First-principles data

Calculations on La4Ag3Cu(110) [P4/mmm] (5.2 Å thick) with DFT (PBEsol) yield a calculated band gap of 0.00 eV. With HISS, we obtain for Sr3Bi2Se4Te2 [R-3m] (constrained to the Sr3Bi2S4Te2 lattice) a calculated band gap of 1.34 eV. Calculations on MgTaAu6 [P4/mmm] (+2.4% biaxial strain in the (100) plane) with DFT (PBEsol) yield a calculated band gap of 0.00 eV. With HSE06+D3(BJ), we obtain for TiSn3TeS7 [Pm] (constrained to the ZrSn3TeS7 lattice) a calculated band gap of 0.00 eV. With r2SCAN+U, we obtain for CuFeRhO4 [C2221] a calculated band gap of 0.14 eV. Calculations on rhombohedral BiAlO3 [R3c] with HSE06 hybrid DFT yield a calculated band gap of 4.14 eV. Calculations on RbKZn2BiAs [P3m1] with HSE06 hybrid DFT yield a calculated band gap of 0.00 eV. With HSE06 hybrid DFT, we obtain for AuAsTe2 [P2] a calculated band gap of 0.90 eV.